Computed values

When monoclinic Al3 Au3 Sr1 (#11) is calculated with r²SCAN, the interband ε2 (3 eV) is 11 and the interband ε2 (5 eV) is 4.6.
We ran r2SCAN+rVV10 on monoclinic Br6 Li1 Tl2 Y1 (#14) and found that its nearest neighbours (Li–Br) is 2.71 Å, its nearest neighbours (Y–Br) is 2.78 Å and its nearest neighbours (Tl–Br) is 3.30 Å.
We ran r2SCAN+rVV10 on Li2AgReCl8 (P2/m) and found that its sizes of spin moments (with spin-orbit coupling, Ag) is 0.23 μB and its sizes of spin moments (with spin-orbit coupling, Re) is 1.55 μB.
We ran r²SCAN on orthorhombic Ba2 N8 Si5 (#31) and found that its gap slope with pressure is -1.0 meV/GPa, its computed gap slope with log volume is 0.18 eV, its computed least direct gap slope with log volume is 0.18 eV and its hydrostatic bulk modulus is 174 GPa.
We ran r²SCAN on the trigonal B1 Ga3 N2 P2(112̄0) surface (#156) (5.0 Å thin film) and found that its mean distance to the nearest neighbour is 1.847 Å, its distance between the film's outermost nuclei is 4.391 Å and its shortest distance between two atoms is 1.400 Å.
When monoclinic C₁₃H₁₈N₂O₄ (#9) is calculated with r2SCAN+rVV10, the hole mass (at 19° from [101]) is 18 m_e and the hole mass (at 6° from [10−1]) is 38 m_e.
We ran HSE on a Gd dopant on a Mo site (Gd_Mo) in trigonal Mo1 P1 (#156) (1 of 18 replaced) and found that its substitution energy is 1.18 eV.
We ran r2SCAN+rVV10 on tetragonal Cd1 Mg1 O4 Pb1 (#91) and found that its electrons' distance to the next band at their edge is 2.10 eV, its holes' least distance to the next band, among the states near their edge is 0.03 eV, its hole mass in the lightest direction is 1.52 mₑ, its hole mass in the heaviest direction is 4.64 mₑ, its distance from the holes' edge to the other spin's is 0.00 eV and its holes' distance to the next band at their edge is 0.26 eV.
We ran r²SCAN on tetragonal Fe1 Ni3 (#139) (using the FePd₃ cell parameters) (remark: without LO-TO splitting) and found that its highest zone-center phonon is 139 cm⁻¹.
When tetragonal Cu1 In1 Si1 Te4 (#82) is calculated with HSE, the computed least direct gap is 1.90 eV.
When the (100) surface of YIr3B (Pc) is calculated with RPBE, the adsorption energy of N by RPBE is -0.90 eV.
When tetragonal P1 S4 Y5 (#87) is calculated with r²SCAN, the elastic constant (C16) is 30.6 GPa.